DFT results

When cubic Ge1 Mn1 Rh1 Ti1 (space group F-43m) is calculated with DFT (PBEsol), the volume of the unit cell (Z = 4) is 206.5 Å³. When YInN2 (space group P4/mmm) is calculated with DFT (PBEsol), the unit cell volume (4 atoms) is 54.96 Å³.